Computed values

* VGaO3 (R3c, rhombohedral): PBE magnetic moment 2.0 μB per formula unit